DFT results

r2SCAN meta-GGA predicts that LaAg₂F₁₁ [Ibam, No. 72] has an energy above hull of 85 meV/atom, a cohesive energy of 3.26 eV/atom and a density of 4.10 g/cm³.